DFT results

r2SCAN run on Ca2InGe (Amm2) finished: energy above hull = 18 meV/atom, cohesive energy = 3.28 eV/atom, states at Fermi level = 0.23 per eV per atom, unenhanced Sommerfeld coefficient = 2.16 mJ/(mol K²), density = 3.99 g/cm³
r2SCAN run on Rh3Ga2Al2 (R-3m, No. 166) finished: energy above hull = 87 meV/atom, cohesive energy = 5.00 eV/atom, states at Fermi level = 0.49 per eV per atom, unenhanced Sommerfeld coefficient = 8.12 mJ/(mol K²), density = 8.11 g/cm³
r2SCAN run on Sr2Au6Ga3 (R-3c, No. 167) finished: energy above hull = 0.0 meV/atom, cohesive energy = 3.57 eV/atom, states at Fermi level = 0.28 per eV per atom, unenhanced Sommerfeld coefficient = 7.3 mJ/(mol K²), density = 11.42 g/cm³, formation energy with spin-orbit coupling = -0.613 eV/atom
PET-OMat, harmonic, at constant volume, on a structure that the potential relaxed and DFT didn't run on LaHfFe2 (P2/m) finished: harmonic heat capacity at 298 K by a learned potential = 95.2 J/(mol K)
r2SCAN run on CsLiSeO4 (P31c, No. 159) finished: isochoric heat capacity (50 K) = 45.5 J/(mol K), isochoric heat capacity (100 K) = 73.5 J/(mol K), isochoric heat capacity (200 K) = 111.3 J/(mol K), isochoric heat capacity (298 K) = 132.3 J/(mol K), isochoric heat capacity (600 K) = 159.6 J/(mol K), isochoric heat capacity (1000 K) = 168.7 J/(mol K)
r2SCAN run on Ir4Ge3Si (Pm, No. 6) finished: energy above hull = 29 meV/atom, cohesive energy = 6.03 eV/atom, states at Fermi level = 0.53 per eV per atom, unenhanced Sommerfeld coefficient = 9.92 mJ/(mol K²), density = 13.79 g/cm³, formation energy with spin-orbit coupling = -0.402 eV/atom
r2SCAN run on ZrPdCuAl (P-3m1, No. 164) finished: energy above hull = 28 meV/atom, cohesive energy = 4.93 eV/atom, states at Fermi level = 0.51 per eV per atom, unenhanced Sommerfeld coefficient = 4.80 mJ/(mol K²), density = 7.37 g/cm³
PBEsol+DMFT run on VWSn (I4/mmm, No. 139) finished: electronic heat capacity coefficient γ = 9.087 mJ/(mol K²)
r2SCAN+rVV10 run on thorium nitride iodide (ThNI) (P4/nmm, No. 129) finished: vibrational entropy (50 K) = 16.5 J/(mol K), vibrational entropy (100 K) = 41.7 J/(mol K), vibrational entropy (200 K) = 76.8 J/(mol K), vibrational entropy (298 K) = 101.4 J/(mol K), vibrational entropy (600 K) = 149.7 J/(mol K), vibrational entropy (1000 K) = 187.2 J/(mol K)
PBEsol+DMFT run on WRuIr2 (I4/mmm, No. 139) finished: electronic heat capacity coefficient γ = 6.728 mJ/(mol K²)
r2SCAN run on Sr2Ca2Bi2Cu3O10 (I4/mmm, No. 139) finished: energy above hull = 81 meV/atom, cohesive energy = 4.62 eV/atom, states at Fermi level = 0.11 per eV per atom, unenhanced Sommerfeld coefficient = 4.9 mJ/(mol K²), density = 6.46 g/cm³, formation energy with spin-orbit coupling = -1.825 eV/atom [expt.: density = 6500 kg/m³ (Bi2223)]
r2SCAN run on La12ScAl3 (P4/mmm, No. 123) finished: energy above hull = 55 meV/atom, cohesive energy = 4.02 eV/atom, states at Fermi level = 1.28 per eV per atom, unenhanced Sommerfeld coefficient = 48.3 mJ/(mol K²), density = 5.86 g/cm³